{"compound": "HfTe4", "space_group": "P4/mcc", "method": "PBEsol with spin–orbit coupling", "ħω_max [meV]": 22}
{"compound": "(0001) Al2Pt5O4 surface", "space_group": "R-3m", "method": "r²SCAN", "work function φ [eV]": 4.64}
{"compound": "orthorhombic Ca2Si", "system": "V_Ca center, site 4c at 0.02 0.25 0.18", "method": "r²SCAN with HSE06 band edges", "acceptor ionization energy (0/-1) [eV]": 0.01, "E_CBM - E(0/-1) [eV]": 0.70, "E(-1/-2) - E_VBM [eV]": 0.04, "E_CBM - E(-1/-2) [eV]": 0.67}
{"compound": "Y4C", "space_group": "P-3m1", "method": "r²SCAN", "mean atomic volume [Å³/atom]": 27.8}